DFT results

Compound; Symmetry; Theory; Remark; Result
AcAg2BSe2S2; C2; HSE06; -; "cell volume 345.5 Å³; number of formula units Z 2"
V5Ag; Cmmm, #65; r2SCAN; -; "cell volume 166.4 Å³; number of atoms in the cell 12"
Cd2SnSe3; P-3m1, #164; LDA; -; "unit cell volume 137.8 Å³; number of formula units Z 1"
InAl2SbAs2; Immm, #71; PBEsol; -; "volume of the conventional unit cell 257.7 Å³; number of formula units Z 2"
Pb8S3Se5; C2/m; PET-MAD-S 1.6 (machine-learned potential); -; "conventional cell volume 911.7 Å³; number of formula units Z 2"
Cd5PbS4Se2; P3m1; PBEsol; -; "unit cell volume 327.4 Å³; number of atoms in the cell 12"
Sm3Au3Bi4; I-43d, #220; HSE06; -; unit cell volume (Z = 4) 1053 Å³
Bi2Mo3O12; P21/c; BEEF-vdW; it relaxed far from the starting structure; volume of the unit cell (68 atoms) 1052 Å³
Rb2TaSCl5; I4mm, #107; OFR2; -; cell volume (18 atoms) 486.6 Å³
CsYSeTe; R3m, #160; r2SCAN; -; "unit cell volume (hexagonal axes) 432.4 Å³; number of atoms in the cell 12"
Mg3Pt2AuGa3; P-62m, #189; PBEsol; -; unit-cell volume (9 atoms) 154.5 Å³
Sr23CuW7ReO48; P1, #1; r2SCANh; -; "unit cell volume 1171 Å³; number of atoms in the cell 80"
BaSrIn4O8; Pm; rSCAN; -; "volume of the conventional unit cell 213.5 Å³; number of atoms in the cell 14; volume per atom 15.25 Å³"
Pb2SnSe3; Pmmn, #59; HSE06; -; cell volume V (Z = 2) 344.4 Å³
Ba6Os2N6O; R-3; r2SCAN; -; "unit cell volume (hexagonal axes) 980.2 Å³; number of formula units Z 3"
Co2Ag2Cu3; R3m, #160; EAM (force field); -; cell volume (hexagonal axes, 21 atoms) 283.1 Å³
AuSnBi; R-3m; r2SCAN+D3(BJ); -; "unit cell volume (hexagonal axes) 482.7 Å³; number of formula units Z 6"
CuAu-I AlGaAs2; -; PBE; -; "unit cell volume 95.16 Å³; number of formula units Z 1"
Eu3La4Pd3; P63mc, #186; PBE+U; -; "unit cell volume (20 atoms) 648.8 Å³; volume per atom 32.44 Å³"
Ag2CdGeTe3Se; Cm, #8; PBEsol; -; "cell volume 475.6 Å³; number of atoms in the cell 16; volume per atom 29.73 Å³"
LiTlTe2; I-42d, #122; r2SCAN; -; "volume of the conventional unit cell 551.8 Å³; number of atoms in the cell 16"
SrMg2Cu; Cmcm, #63; r2SCAN; -; "volume of the conventional unit cell 404.1 Å³; number of atoms in the cell 16"
Cs2ThO3; C2/m; r2SCAN; -; "cell volume 537.4 Å³; number of atoms in the cell 24"
Na2PbCdS4; I-4, #82; r2SCAN; -; volume of the conventional unit cell (Z = 2) 441.4 Å³
NaLi2LuP2; P-3m1, #164; PBEsol; -; unit cell volume (Z = 1) 101.0 Å³
CsInBr2; R-3m; PET-OMAD-S (machine-learned potential); -; unit cell volume (hexagonal axes, 12 atoms) 479.1 Å³
antifluorite Mg2Si; -; r2SCAN; -; cell volume (Z = 4) 254.5 Å³
TaNb2WO6; R3; PET-MAD-S 1.6 (machine-learned potential); -; "unit cell volume (hexagonal axes) 340.6 Å³; number of atoms in the cell 30"
Y2Rh2CuSi3; Amm2, #38; r2SCAN; -; "cell volume V 273.9 Å³; number of atoms in the cell 16"
YScH2Cl4; P-6m2, #187; r2SCAN+rVV10; -; "unit cell volume 145.2 Å³; number of formula units Z 1; volume per atom 18.15 Å³"
NbSe2F; P212121, #19; PBEsol; -; unit cell volume (16 atoms) 382.3 Å³
PtTe; R-3m, #166; vdW-DF-cx; -; "cell volume (hexagonal axes) 271.2 Å³; number of formula units Z 6"